Formula; Space group; System; Functional; Remark; Result
orthorhombic Ba-In compound BaIn; Cmmm; -; r2SCAN meta-GGA; -; "states at the Fermi level per eV per atom of its element (Ba 5d) 0.42; states at the Fermi level per eV per atom of its element (In 5s) 0.028; states at the Fermi level per eV per atom of its element (In 5p) 0.68"
n = 3 Ruddlesden–Popper Sr4Ti3O10; -; +1.6% biaxial strain in the (110) plane; MACE-MPA-0 (machine-learned potential); -; volume 13.3 Å³ per atom
(210)-oriented α-lead difluoride surface; -; -; r2SCAN+rVV10; -; surface energy 0.42 J/m²
CuMg2(PO4)2; P-1; -; r2SCAN meta-GGA; -; "rms displacement along one axis at 0 K (Cu) 0.041 Å; rms displacement along one axis at 0 K (Mg) 0.051 Å; rms displacement along one axis at 0 K (P) 0.039 Å; rms displacement along one axis at 0 K (O) 0.055 Å"
tetragonal samarium rhodium silicide (SmRh2Si2); I4/mmm; -; r2SCAN meta-GGA; -; "electrons per atom (filled shells, Sm 5d) 2.2; band centre from the Fermi level (filled shells, Sm 5d) -2.89 eV; electrons per atom (filled shells, Rh 4d) 8.3; band centre from the Fermi level (filled shells, Rh 4d) -3.41 eV; electrons per atom (filled shells, Si 3p) 2.8; band centre from the Fermi level (filled shells, Si 3p) -3.89 eV"
monoclinic Ga3BN2As2; Cm; neutral V_{Ga} center (site 3 of 3), 32-atom cell; DFT-LDA; -; density of states within about 0.4 eV of the Fermi level 0.123 states/eV per atom
orthorhombic iridium aluminum silicide (IrAlSi); Pmn21; -; r2SCAN meta-GGA; -; "unscreened plasma energy of free electrons 4.03 eV; least unscreened plasma energy over polarisations 3.25 eV; lowest plasmon 20.96 eV; sunlight absorbed by an opaque piece 55 %; daylight through a 10 nm film 33 %; width of hyperbolic range 0.00 eV"
tetragonal platinum chromium hafnium oxide (PtCrHfO6); P42nm; -; r2SCAN meta-GGA; -; calculated band gap 0.11 eV
monoclinic ZnGa2SiAs3P; Cm; -; DFT (PBEsol); -; calculated band gap 1.02 eV
trigonal ordered PtTe1.5S0.5; P-3m1; -; r2SCAN+D3(BJ); -; volume 23.7 Å³ per atom
tetragonal Y-Ni-Ga compound YNiGa6; P4/mmm; -; r2SCAN meta-GGA; -; energy of formation -0.42 eV per atom
trigonal Ca-Mg-Cu-Ga compound CaMgCu2Ga2; P-3m1; -; r2SCAN meta-GGA; -; bulk modulus 68 GPa
cubic ordered Hg0.75Zn0.25S; P-43m; V_{S} center; r2SCAN+rVV10 with HSE06 band edges; -; "transition level above valence band (+2/0) 0.67 eV; transition level below conduction band (+2/0) 0.38 eV"
PtAu2Sn6; P-31m; -; r2SCAN meta-GGA; -; "plasma frequency 5.17 eV; rms Fermi velocity 8.32 ×10⁵ m/s; resistivity times mean free path 15.9 ×10⁻¹⁶ Ω m²; lowest plasma frequency 5.11 eV; highest plasma frequency 5.21 eV; resistivity times mean free path along best axis 15.3 ×10⁻¹⁶ Ω m²"
orthorhombic Fe-Pd compound Fe2Pd5; Immm; -; MACE-MPA-0 (machine-learned potential); -; volume 14.7 Å³ per atom
chalcopyrite silver aluminium telluride; -; -; r2SCAN+rVV10; -; "gap slope with pressure 84.5 meV/GPa; calculated gap slope with log volume -4.22 eV; calculated least direct gap slope with log volume -4.22 eV; hydrostatic bulk modulus 50.0 GPa"
monoclinic La-Ag-Zn compound La8Ag2Zn; C2/m; -; r2SCAN meta-GGA; -; "elastic constant (C44) 21.7 GPa; elastic constant (C55) 10.6 GPa; elastic constant (C66) 16.8 GPa; elastic constant (C15) -1.2 GPa; elastic constant (C25) -2.9 GPa; elastic constant (C35) -1.4 GPa"
Rb2CuZnF6; I4/mmm; -; HSE06 hybrid DFT; -; calculated least direct gap 4.66 eV
vacancy-ordered double perovskite rubidium hexabromotellurate; Fm-3m; conduction-band electrons; HSE06 + SOC; -; "Seebeck coefficient at 900 K (doping 1e+18 per cm³) -639 μV/K; Seebeck coefficient at 900 K (doping 1e+19 per cm³) -441 μV/K; Seebeck coefficient at 900 K (doping 1e+20 per cm³) -248 μV/K; Seebeck coefficient at 900 K (doping 1e+21 per cm³) -77 μV/K"
triclinic Rb2Zn(H2P2O7)2·2H2O; P-1; -; r2SCAN meta-GGA; without LO-TO splitting; top optical phonon 3459 cm⁻¹
triclinic iron silicide (Fe13Si2); P-1; -; r2SCAN meta-GGA; -; net moment 2.17 μB per atom
TlPbSeCl; R3m; -; r2SCAN+rVV10; -; "energy above hull 55 meV/atom; cohesive energy 3.25 eV/atom; density 7.12 g/cm³; formation energy with spin-orbit coupling -0.793 eV/atom"
triclinic C24H27N3O8SZn; P1; -; r2SCAN+rVV10; -; "energy above hull 188 meV/atom; cohesive energy 4.86 eV/atom; density 1.66 g/cm³"
SrCu2O3; Cmmm; -; r2SCAN meta-GGA; -; "mean linear thermal expansion at 300 K 11.5 ppm/K; fully quasi harmonic thermal expansion at 300 K 12.1 ppm/K; mean Gruneisen parameter at 300 K 1.15; thermal pressure at 300 K 3.0 MPa/K; zero point swelling 0.76 % of volume; volume at 300 K 13.38 Å³/atom"